RhPd₃B₂ (Pm) by r2SCAN → real relative permittivity (n² − k²) at 633 nm 1.2, ε_2 at 633 nm 16
Ba₂Zn₃InGa₄ (P4̄m2) by r2SCAN → real relative permittivity (n² − k²) at 633 nm 0.69, ε_2 at 633 nm 20
PdPt3 (I4/mmm) by r2SCAN → real relative permittivity (n² − k²) at 633 nm -24, ε_2 at 633 nm 24
Y₄Rh₇As₆ (Im3̄m) by r2SCAN → real relative permittivity (n² − k²) at 633 nm 5.1, ε_2 at 633 nm 22
YMg5Pt6 (P2/m) by r2SCAN → real relative permittivity (n² − k²) at 633 nm -10, ε_2 at 633 nm 19
Pd₃Pt₂Au (P4/mmm) by r2SCAN → real relative permittivity (n² − k²) at 633 nm -18, ε_2 at 633 nm 19
Zr₂Pd₃ (Cmcm) by r2SCAN → real relative permittivity (n² − k²) at 633 nm 2.5, ε_2 at 633 nm 10
Y₄Rh₅In (P4/mmm) by r2SCAN → real relative permittivity (n² − k²) at 633 nm -3.4, ε_2 at 633 nm 12
Sr₂Pt₄In₃Ge (P4̄m2) by r2SCAN → real relative permittivity (n² − k²) at 633 nm -11, ε_2 at 633 nm 15
BaCaZnIn (F4̄3m) by r2SCAN → real relative permittivity (n² − k²) at 633 nm -5.8, ε_2 at 633 nm 16
TiTaAlC (P3̄m1) by r2SCAN → real relative permittivity (n² − k²) at 633 nm 1.5, ε_2 at 633 nm 16
Sr₂AgIn₃Ga₄ (P4̄m2) by r2SCAN → real relative permittivity (n² − k²) at 633 nm 1.4, ε_2 at 633 nm 22
Y5Mg4Zn (P4/mmm) by r2SCAN → real relative permittivity (n² − k²) at 633 nm -2.1, ε_2 at 633 nm 17
Pd₂AuO₄ (I4₁/a) by r2SCAN → real relative permittivity (n² − k²) at 633 nm 8.5, ε_2 at 633 nm 9.1
La4SiAsTe2 (P2/m) by r²SCAN+rVV10 → real relative permittivity (n² − k²) at 633 nm 6.5, ε_2 at 633 nm 5.4
Ti₆PdPt (Pm3̄) by r2SCAN → real relative permittivity (n² − k²) at 633 nm -12, ε_2 at 633 nm 24
TaPdAl (I4mm) by r2SCAN → real relative permittivity (n² − k²) at 633 nm 3.6, ε_2 at 633 nm 21
CrNi₃Sb₄ (P3̄m1) by r2SCAN → real relative permittivity (n² − k²) at 633 nm -3.8, ε_2 at 633 nm 18
BaAu4Sn (Cmcm) by r2SCAN → real relative permittivity (n² − k²) at 633 nm -8.3, ε_2 at 633 nm 17
CaNiBN (P4/nmm) by r2SCAN → real relative permittivity (n² − k²) at 633 nm 5.2, ε_2 at 633 nm 12
Ca₄Ag₂Au (R3̄m) by r2SCAN → real relative permittivity (n² − k²) at 633 nm -8.9, ε_2 at 633 nm 5.0
Y₆In₂ON (Fm3̄m) by r2SCAN → real relative permittivity (n² − k²) at 633 nm -3.3, ε_2 at 633 nm 28
YSc₅Ru₄ (P4/mmm) by r2SCAN → real relative permittivity (n² − k²) at 633 nm 3.1, ε_2 at 633 nm 11
Ca₃Al₄Si₂ (P6̄2m) by r2SCAN → real relative permittivity (n² − k²) at 633 nm 2.3, ε_2 at 633 nm 27
Sc₂InN (Cmcm) by r2SCAN → real relative permittivity (n² − k²) at 633 nm 4.7, ε_2 at 633 nm 14
Ti2Ru5GaB2 (P4/mbm) by r2SCAN → real relative permittivity (n² − k²) at 633 nm 13, ε_2 at 633 nm 28
SrIrZn₃ (C2/m) by r2SCAN → real relative permittivity (n² − k²) at 633 nm -2.3, ε_2 at 633 nm 16
CaFe₂Ga₂C (P4/mmm) by r2SCAN → real relative permittivity (n² − k²) at 633 nm 4.1, ε_2 at 633 nm 14
Pd₃Bi₂ (Ibam) by r2SCAN → real relative permittivity (n² − k²) at 633 nm -7.1, ε_2 at 633 nm 20
Ca₅Cu₂Sn (I4/mcm) by r2SCAN → real relative permittivity (n² − k²) at 633 nm -6.6, ε_2 at 633 nm 16
Sc2Ge (P4/nmm) by r2SCAN → real relative permittivity (n² − k²) at 633 nm 11, ε_2 at 633 nm 22
La3Cu2Zn (P4/mmm) by r2SCAN → real relative permittivity (n² − k²) at 633 nm -2.9, ε_2 at 633 nm 18